At the optB88-vdW level, cotunnite-type calcium hydride in Pnma, #62 shows a cell volume of 139.6 Å³ and a number of atoms in the cell of 12.
According to PET-OMat-S (machine-learned potential), the cesium niobium nitride CsNbN2 in Fd-3m, #227 has a volume of the unit cell of 729.2 Å³ and a number of atoms in the cell of 32.